{"formula": "intermetallic TaFeRu2", "sg": "Fm-3m", "xc": "r²SCAN", "average QTAIM charge of Ta [e]": 1.35, "average QTAIM charge of Fe [e]": 0.53, "average QTAIM charge of Ru [e]": -0.94}
{"formula": "Mg2Pd3Ag", "sg": "P-3m1", "xc": "r²SCAN", "average QTAIM charge of Mg [e]": 1.59, "average QTAIM charge of Pd [e]": -1.00, "average QTAIM charge of Ag [e]": -0.18}
{"formula": "intermetallic BaNiRhCu", "sg": "R3m", "xc": "r²SCAN", "average QTAIM charge of Ba [e]": 1.23, "average QTAIM charge of Ni [e]": -0.27, "average QTAIM charge of Rh [e]": -0.75, "average QTAIM charge of Cu [e]": -0.21}
{"formula": "KBiMn2Cl8 (potassium bismuth manganese chloride)", "sg": "P-1", "xc": "r2SCAN+U+rVV10", "average QTAIM charge of K [e]": 0.86, "average QTAIM charge of Bi [e]": 1.78, "average QTAIM charge of Mn [e]": 1.46, "average QTAIM charge of Cl [e]": -0.69}
{"formula": "NdCuOSe", "sg": "P4/nmm", "xc": "r²SCAN", "average QTAIM charge of Nd [e]": 2.10, "average QTAIM charge of Cu [e]": 0.35, "average QTAIM charge of O [e]": -1.38, "average QTAIM charge of Se [e]": -1.06}
{"formula": "K2NpPuS4 (potassium neptunium plutonium sulfide)", "sg": "P2/m", "xc": "r2SCAN+rVV10", "average QTAIM charge of K [e]": 0.80, "average QTAIM charge of Np [e]": 1.89, "average QTAIM charge of Pu [e]": 1.80, "average QTAIM charge of S [e]": -1.33}
{"formula": "Ca2CdUS6 (calcium cadmium uranium sulfide)", "sg": "R3", "xc": "r2SCAN+rVV10", "average QTAIM charge of Ca [e]": 1.54, "average QTAIM charge of Cd [e]": 1.04, "average QTAIM charge of U [e]": 2.19, "average QTAIM charge of S [e]": -1.05}
{"formula": "Ag3Sc3HfSe8", "sg": "R-3m", "xc": "r²SCAN", "average QTAIM charge of Ag [e]": 0.47, "average QTAIM charge of Sc [e]": 1.80, "average QTAIM charge of Hf [e]": 2.14, "average QTAIM charge of Se [e]": -1.12}
{"formula": "CsRb2AgS2 (cesium rubidium silver sulfide)", "sg": "Pnnm", "xc": "r2SCAN+rVV10", "average QTAIM charge of Cs [e]": 0.78, "average QTAIM charge of Rb [e]": 0.78, "average QTAIM charge of Ag [e]": 0.08, "average QTAIM charge of S [e]": -1.21}
{"formula": "Ti2VCuN", "sg": "P4/mmm", "xc": "r²SCAN", "average QTAIM charge of Ti [e]": 1.36, "average QTAIM charge of V [e]": 0.85, "average QTAIM charge of Cu [e]": -1.53, "average QTAIM charge of N [e]": -2.03}
{"formula": "Mn4Co3Ni", "sg": "P4/mmm", "xc": "r²SCAN", "average QTAIM charge of Mn [e]": 0.50, "average QTAIM charge of Co [e]": -0.48, "average QTAIM charge of Ni [e]": -0.56}
{"formula": "intermetallic Ba6IrPd2", "sg": "Pnnm", "xc": "r²SCAN", "average QTAIM charge of Ba [e]": 0.89, "average QTAIM charge of Ir [e]": -2.03, "average QTAIM charge of Pd [e]": -1.65}
{"formula": "CaScNi2P2 (calcium scandium nickel phosphide)", "sg": "P-3m1", "xc": "r²SCAN", "average QTAIM charge of Ca [e]": 1.41, "average QTAIM charge of Sc [e]": 1.68, "average QTAIM charge of Ni [e]": -0.37, "average QTAIM charge of P [e]": -1.18}
{"formula": "BaYNi2P2 (barium yttrium nickel phosphide)", "sg": "P-3m1", "xc": "r²SCAN", "average QTAIM charge of Ba [e]": 1.21, "average QTAIM charge of Y [e]": 1.80, "average QTAIM charge of Ni [e]": -0.30, "average QTAIM charge of P [e]": -1.21}
{"formula": "In2HfS3 (indium hafnium sulfide)", "sg": "P21/m", "xc": "r2SCAN+rVV10", "average QTAIM charge of In [e]": 0.65, "average QTAIM charge of Hf [e]": 2.22, "average QTAIM charge of S [e]": -1.17}
{"formula": "NiAs-type IrSb", "xc": "r²SCAN", "average QTAIM charge of Ir [e]": -0.73, "average QTAIM charge of Sb [e]": 0.73}
{"formula": "La2MgNi4Ge3 (lanthanum magnesium nickel germanide)", "sg": "P-4m2", "xc": "r²SCAN", "average QTAIM charge of La [e]": 1.49, "average QTAIM charge of Mg [e]": 1.48, "average QTAIM charge of Ni [e]": -0.66, "average QTAIM charge of Ge [e]": -0.60}
{"formula": "YAgSeS", "sg": "Cmm2", "xc": "r²SCAN", "average QTAIM charge of Ag [e]": 0.31, "average QTAIM charge of Y [e]": 2.02, "average QTAIM charge of Se [e]": -1.11, "average QTAIM charge of S [e]": -1.22}
{"formula": "gamma-GaSe", "sg": "R3m", "xc": "r2SCAN+rVV10", "average QTAIM charge of Ga [e]": 0.73, "average QTAIM charge of Se [e]": -0.73}
{"formula": "LiBiW2O8 (lithium bismuth tungsten oxide)", "sg": "P2/c", "xc": "r²SCAN", "average QTAIM charge of Li [e]": 0.92, "average QTAIM charge of Bi [e]": 2.14, "average QTAIM charge of W [e]": 3.08, "average QTAIM charge of O [e]": -1.15}
{"formula": "intermetallic Ti3Zn5", "sg": "I4/mmm", "xc": "r²SCAN", "average QTAIM charge of Ti [e]": 1.09, "average QTAIM charge of Zn [e]": -0.65}
{"formula": "K2HfI2Br4", "sg": "I4/mmm", "xc": "r2SCAN+rVV10", "average QTAIM charge of K [e]": 0.88, "average QTAIM charge of Hf [e]": 2.25, "average QTAIM charge of I [e]": -0.64, "average QTAIM charge of Br [e]": -0.68}
{"formula": "Cs3Rb3SrI8", "sg": "R-3m", "xc": "r2SCAN+rVV10", "average QTAIM charge of Cs [e]": 0.82, "average QTAIM charge of Rb [e]": 0.83, "average QTAIM charge of Sr [e]": 1.55, "average QTAIM charge of I [e]": -0.81}
{"formula": "intermetallic Ca4RhAu", "sg": "P4/mmm", "xc": "r²SCAN", "average QTAIM charge of Ca [e]": 1.24, "average QTAIM charge of Rh [e]": -2.69, "average QTAIM charge of Au [e]": -2.26}